DFT results

## zinc-blende ZnSe in F-43m, Li on Zn's site
HSE06 results
remark: shallow levels aren't counted
most favorable charge state for all E_F from VBM to CBM: -1 e

## zinc-blende SiGe in F-43m, P on Ge's site next to interstitial H, an ordered alloy
HSE06 results
remark: shallow levels aren't counted
most favorable charge state for all E_F from VBM to CBM: 0 e